Simulation summary

crystal & space group & functional & calculated energy gap [eV] \\
\hline
Sr2TaO3N & Immm & HSE06 & 1.84 \\